Calculated properties

When barium tin antimonide (BaSnSb) in #187 is calculated with r2SCAN+rVV10, the permittivity at 633 nm (ε1) is 4.6 and the permittivity at 633 nm (ε2) is 17.
We ran r2SCAN + spin-orbit coupling on free holes in SrGeTeO₆ in #149 (remark: The holes are so heavy that they may hop rather than move in bands, which the calculation assumes) and found that its highest power factor over relaxation time (300 K) is 17 ×10¹⁰ W/(m K² s), its highest power factor over relaxation time (600 K) is 18 ×10¹⁰ W/(m K² s) and its highest power factor over relaxation time (900 K) is 18 ×10¹⁰ W/(m K² s).
When VNi₂Pt intermetallic in #139 is calculated with DFT-r2SCAN, the electrons per atom (filled shells, V 3d) is 3.9, the band centre from the Fermi level (filled shells, V 3d) is -2.48 eV, the electrons per atom (filled shells, Ni 3d) is 8.8, the band centre from the Fermi level (filled shells, Ni 3d) is -1.90 eV, the electrons per atom (filled shells, Pt 5d) is 8.9 and the band centre from the Fermi level (filled shells, Pt 5d) is -4.36 eV.
When bismuth aluminum ruthenium telluride (BiAlRuTe₅) in #31 is calculated with r2SCAN+rVV10, the net magnetic moment is 0.00 μB/atom.
We ran DFT-r2SCAN on Zr5PdSb3 in P63/mcm and found that its plasma frequency is 2.76 eV, its rms Fermi velocity is 3.23 ×10⁵ m/s, its resistivity times mean free path is 23.3 ×10⁻¹⁶ Ω m², its lowest plasma frequency is 1.91 eV, its highest plasma frequency is 3.96 eV and its resistivity times mean free path along best axis is 11.8 ×10⁻¹⁶ Ω m².
When Co on Sn's site in MgSnN2 in I-42d is calculated with DFT-HSE06, the transition level above valence band (+1/0) is 0.65 eV, the transition level below conduction band (+1/0) is 1.53 eV, the transition level above valence band (0/-1) is 1.30 eV and the transition level below conduction band (0/-1) is 0.88 eV.
We ran DFT-r2SCAN on PtAuZn₄ intermetallic in #12 and found that its electrons per atom (filled shells, Pt 5d) is 9.5, its band centre from the Fermi level (filled shells, Pt 5d) is -3.35 eV, its electrons per atom (filled shells, Au 5d) is 9.8, its band centre from the Fermi level (filled shells, Au 5d) is -5.15 eV, its electrons per atom (filled shells, Zn 3d) is 10 and its band centre from the Fermi level (filled shells, Zn 3d) is -7.36 eV.
We ran DFT-r2SCAN on a (0 1 0)-oriented surface of monoclinic Nb₆C₅ in #12 (a half-occupied layer of Nb₂C termination above 2 C) and found that its tensile surface stress averaged over directions is 1.9 N/m.